DFT results

Al0.3125Ga0.6875As/In0.0625Al0.9375As on Al0.25Ga0.75As(001)
functional: HSE06+SOC
conduction band offset Ec(In0.0625Al0.9375As) − Ec(Al0.3125Ga0.6875As): -0.113 eV
valence band offset Ev(Al0.3125Ga0.6875As) − Ev(In0.0625Al0.9375As): 0.328 eV
computed band gap Eg of Al0.3125Ga0.6875As: 1.714 eV
computed band gap Eg of In0.0625Al0.9375As: 1.929 eV

In0.5625Al0.4375P/AlAs on GaAs(001)
functional: HSE06+SOC
conduction band offset Ec(AlAs) − Ec(In0.5625Al0.4375P): -0.093 eV
valence band offset Ev(In0.5625Al0.4375P) − Ev(AlAs): -0.139 eV
computed band gap Eg of In0.5625Al0.4375P: 2.203 eV
computed band gap Eg of AlAs: 1.971 eV

junction between silicon and Si0.5Ge0.5, strained to Si0.5Ge0.5 (001)
functional: HSE06+SOC
conduction band offset Ec(Si0.5Ge0.5) − Ec(Si): 0.440 eV
valence band offset Ev(Si) − Ev(Si0.5Ge0.5): -0.264 eV
computed band gap Eg of Si: 0.793 eV
computed band gap Eg of Si0.5Ge0.5: 0.968 eV
expt.: the interface of Si with Si0.5Ge0.5: conduction band offset = 60 meV (in size, film, 298 K, superlattice layers thicker than critical thickness, approximate, I-V transport), valence band offset = 240 meV, or 0.24 eV (Si0.5Ge0.5's edge is the higher, film, strained, on Si0.75Ge0.25 buffer, error 60 meV, in situ x-ray photoemission)

junction between In0.3125Al0.6875As0.875Sb0.125 and AlAs0.5625Sb0.4375, strained to InP (110)
functional: HSE06+SOC
conduction band offset Ec(AlAs0.5625Sb0.4375) − Ec(In0.3125Al0.6875As0.875Sb0.125): 0.116 eV
valence band offset Ev(In0.3125Al0.6875As0.875Sb0.125) − Ev(AlAs0.5625Sb0.4375): -0.065 eV
computed band gap Eg of In0.3125Al0.6875As0.875Sb0.125: 1.514 eV
computed band gap Eg of AlAs0.5625Sb0.4375: 1.565 eV

junction between aluminum antimonide and In0.6875Ga0.3125As, strained to AlP0.3125Sb0.6875 (001)
functional: HSE06+SOC
conduction band offset Ec(In0.6875Ga0.3125As) − Ec(AlSb): -1.106 eV
valence band offset Ev(AlSb) − Ev(In0.6875Ga0.3125As): 0.381 eV
computed band gap Eg of AlSb: 1.185 eV
computed band gap Eg of In0.6875Ga0.3125As: 0.459 eV

junction between β-Ga2O3 and β-Al0.5In0.5GaO3, strained to β-Al0.5In0.5GaO3 (010)
functional: a dielectric-dependent hybrid+SOC
conduction band offset Ec(β-Al0.5In0.5GaO3) − Ec(β-Ga2O3): 0.0196 eV
computed band gap Eg of β-Ga2O3: 4.80 eV
computed band gap Eg of β-Al0.5In0.5GaO3: 4.68 eV

In0.125Ga0.875As/In0.125Al0.4375Ga0.4375P on GaAs(001)
functional: HSE06+SOC
conduction band offset Ec(In0.125Al0.4375Ga0.4375P) − Ec(In0.125Ga0.875As): 0.156 eV
valence band offset Ev(In0.125Ga0.875As) − Ev(In0.125Al0.4375Ga0.4375P): 0.644 eV
computed band gap Eg of In0.125Ga0.875As: 1.09 eV
computed band gap Eg of In0.125Al0.4375Ga0.4375P: 1.89 eV

InAs/Al0.4375Ga0.5625As0.25Sb0.75 on Al0.4375Ga0.5625As0.25Sb0.75(001)
functional: HSE06+SOC
conduction band offset Ec(Al0.4375Ga0.5625As0.25Sb0.75) − Ec(InAs): 1.17 eV
valence band offset Ev(InAs) − Ev(Al0.4375Ga0.5625As0.25Sb0.75): -0.297 eV
computed band gap Eg of InAs: 0.311 eV
computed band gap Eg of Al0.4375Ga0.5625As0.25Sb0.75: 1.19 eV

junction between silver niobate and SrHf0.75Ti0.25O3, strained to SrHf0.75Ti0.25O3 (001)
functional: a dielectric-dependent hybrid+SOC
remark: this method failed a lab check: barrier for electrons
conduction band offset Ec(SrHf0.75Ti0.25O3) − Ec(AgNbO3): 1.554 eV

junction between β-Al0.25Ga1.75O3 and β-AlGaO3, strained to β-Ga2O3 (−201)
functional: a dielectric-dependent hybrid+SOC
conduction band offset Ec(β-AlGaO3) − Ec(β-Al0.25Ga1.75O3): 0.660 eV
computed band gap Eg of β-Al0.25Ga1.75O3: 5.25 eV
computed band gap Eg of β-AlGaO3: 6.05 eV

junction between GaAs0.6875P0.3125 and Hg0.5Zn0.375Mg0.125S, strained to GaAs (110)
functional: HSE06+SOC
remark: this method failed a lab check: barrier for electrons
conduction band offset Ec(Hg0.5Zn0.375Mg0.125S) − Ec(GaAs0.6875P0.3125): -0.819 eV

Si0.46875Ge0.53125/Si0.5625Ge0.4375 on Si(001)
functional: HSE06+SOC
conduction band offset Ec(Si0.5625Ge0.4375) − Ec(Si0.46875Ge0.53125): -0.0398 eV
valence band offset Ev(Si0.46875Ge0.53125) − Ev(Si0.5625Ge0.4375): 0.0981 eV
computed band gap Eg of Si0.46875Ge0.53125: 0.758 eV
computed band gap Eg of Si0.5625Ge0.4375: 0.816 eV

junction between strontium hafnate and strontium titanate, strained to KTaO3 (001)
functional: a dielectric-dependent hybrid+SOC
remark: this method failed a lab check: barrier for electrons
conduction band offset Ec(SrTiO3) − Ec(SrHfO3): -2.20 eV

SrTiO3/La0.5Y0.5Al0.25Sc0.75O3 on La0.5Y0.5Al0.25Sc0.75O3(001)
functional: a dielectric-dependent hybrid+SOC
remark: this method failed a lab check: barrier for electrons
conduction band offset Ec(La0.5Y0.5Al0.25Sc0.75O3) − Ec(SrTiO3): 2.736 eV